Computed values

crystal & space group & method & result \\
\hline
tetragonal Be2 Ge2 Pb1 & P4/nmm & DFT (LDA) & unit-cell volume (Z = 2) 162.8 Å³ \\
tetragonal Li2 Lu1 S4 Y1 & I-4m2 & SCAN+rVV10 & unit-cell volume 313.5 Å³; number of formula units Z 2 \\
tetragonal Co1 Ni2 Ru3 Ti1 W1 & P-4m2 & PET-OMat-S (machine-learned potential) & unit-cell volume 104.4 Å³; number of formula units Z 1 \\
Ti3ReNi2 & P4/mmm & DFT-PBEsol & unit-cell volume 82.19 Å³; number of formula units Z 1; volume per atom 13.70 Å³ \\
tetragonal Ba1 Ca1 O6 Zr2 & P4/mmm & DFT-PBEsol & unit-cell volume (10 atoms) 142.5 Å³ \\
rhombohedral Ca2 La1 N2 & R-3m & r²SCAN+SOC & unit-cell volume (hexagonal axes, 15 atoms) 334.3 Å³; volume per atom 22.29 Å³ \\
orthorhombic palladium(III) oxide & Cmmm & DFT-r2SCAN & unit-cell volume 231.0 Å³; number of formula units Z 4; volume per atom 11.55 Å³ \\
tetragonal Cu1 O6 Ru2 & P4_2/mnm & DFT-PBEsol & unit-cell volume (Z = 2) 182.7 Å³; volume per atom 10.15 Å³ \\